Calculated properties

We ran r2SCAN+U on RbPuO(AsO4) in C2/c and found that its net magnetic moment is 4.0 μB/formula unit.
When FeS in #160 is calculated with r2SCAN meta-GGA, the magnetic moment is 0.00 μB per formula unit.
When SmTiGe in #139 is calculated with HSE06 hybrid DFT, the total magnetic moment is 7.05 μB/formula unit.
When Ta3Cr3BeP2 in #189 is calculated with r2SCAN meta-GGA, the net moment is 1.59 μB per formula unit.
When EuCo4Ni6Si2 in #129 is calculated with PBE+U, the net moment is 0.47 μB per formula unit.
When NaNi2O4 in #74 is calculated with r2SCAN+U, the total magnetic moment is 1.00 μB/formula unit.
When RuIrZn6 in Fm-3m is calculated with r2SCAN meta-GGA, the total spin moment per formula unit is 0.00 μB.
When LiMgP in P4/nmm is calculated with LAK, the net moment is 0.00 μB/formula unit.